DFT results

## post-perovskite CaSnO₃, +2% [100] uniaxial strain
DFT-r2SCAN results
low-frequency dielectric constant: 13.0
experimental value: unstrained CaSnO3 (perovskite, Pnma): static permittivity = 14 (ceramic, 293 K, at 1 MHz)

## ZnS [P3m1, trigonal]
DFT-r2SCAN results
low-frequency dielectric constant: 8.5
experimental value: ZnS (phase not stated): static permittivity = 8.4 (low frequency)

## KLiPdCl₆ [P312, trigonal], (112̄0)-plane biaxial strain: -2.4%, cell clamped out of plane
DFT-r2SCAN results
low-frequency dielectric constant: 5.7

## AgZnVS₄ [I4̄, tetragonal]
DFT-r2SCAN results
remark: doubtful
low-frequency dielectric constant: 14.4

## LaGaSe₂ [Pm, monoclinic]
r2SCAN and r2SCAN+rVV10 results
low-frequency dielectric constant: 20.9

## cristobalite-like GeSe₂ [I4̄2d, tetragonal]
r2SCAN and r2SCAN+rVV10 results
low-frequency dielectric constant: 9.8

## orthorhombic HoFeO₃
DFT-PBEsol results
low-frequency dielectric constant: 56.8

## Sr₃P₆O₆N₈ [P3̄, trigonal]
DFT-r2SCAN results
low-frequency dielectric constant: 11.9

## CuAl₂Se₃Br [Cm, monoclinic]
DFT-r2SCAN results
low-frequency dielectric constant: 7.3

## Be₄ZnS₅ [R3m, rhombohedral]
DFT-PBEsol results
low-frequency dielectric constant: 7.7

## wurtzite GaP, (101̄0) plane strained biaxially by +0.75%
DFT-PBEsol results
remark: doubtful
low-frequency dielectric constant: 12.4
experimental value: unstrained GaP (zincblende, F-43m): static permittivity = 11.1 (298 K)

## BaTeI [Immm]
DFT-PBEsol results
remark: doubtful
low-frequency dielectric constant: 8.3